HSE gives CdHgZn2S4 (cadmium mercury zinc sulfide) (I-4, No. 82) (with the lattice vectors of CdHgZn2Se4) a lowest zone-center optical phonon frequency (negative if imaginary) of 42.96 cm-1. r²SCAN predicts that hexagonal perovskite barium nickel trioxide (+2% (0001) biaxial strain) has a lowest zone-center optical phonon frequency (negative if imaginary) of 20.62 cm-1, a relative permittivity ε_r (electronic contribution, averaged over directions) of 5.417 and a polarization-averaged long-wavelength refractive index of 2.327. HSE gives the W-Pd compound WPd3 (P6_3/mmc, No. 194) a lowest zone-center optical phonon frequency (negative if imaginary) of 94.37 cm-1. GGA-PBEsol predicts that Ni2In-type Fe2Ge has a lowest zone-center optical phonon frequency (negative if imaginary) of -126.8 cm-1.